Simulation summary

compound  symmetry  method  result
CuSCN  Pbca, No. 61  BEEF-vdW  volume of the unit cell 556.5 Å³; number of formula units Z 8; volume per atom 17.39 Å³
Hg5S4Te  I-4m2  LDA  volume of the unit cell 529.2 Å³; number of formula units Z 2; volume per atom 26.46 Å³
BaLaFe<sub>2</sub>O<sub>6</sub>  P4/mmm, No. 123  PBEsol  volume of the unit cell (10 atoms) 115.8 Å³
LaGa<sub>2</sub>  Fd-3m, No. 227  optB88-vdW  volume of the unit cell 535.6 Å³; number of atoms in the cell 24; volume per atom 22.32 Å³
Mg4Nb2O9  P-3c1  r2SCAN+rVV10  volume of the unit cell 320.4 Å³; number of atoms in the cell 30
MgAl2SiO6  P21/c  r²SCAN  volume of the unit cell 796.8 Å³; number of formula units Z 8
Ta2S5  C2/c  MACE-MPA-0 (machine-learned potential)  volume of the unit cell 612.7 Å³; number of formula units Z 4
InGaZnO<sub>4</sub>  R3m, No. 160  PBE  volume of the unit cell (hexagonal axes) 254.7 Å³; number of formula units Z 3; volume per atom 12.13 Å³
BaSb<sub>2</sub>Ga<sub>2</sub>O<sub>7</sub>  R32, No. 155  r²SCAN  volume of the unit cell (hexagonal axes) 653.0 Å³; number of formula units Z 3
Pt<sub>2</sub>Ni<sub>3</sub>  Immm, No. 71  PBEsol  volume of the unit cell (Z = 2) 123.8 Å³
Zn<sub>2</sub>SnC<sub>2</sub>  Imm2, No. 44  rev-vdW-DF2  volume of the unit cell 314.9 Å³; number of atoms in the cell 20; volume per atom 15.75 Å³
B2CSe  I-42d  r²SCAN  volume of the unit cell 157.7 Å³; number of atoms in the cell 16; volume per atom 9.858 Å³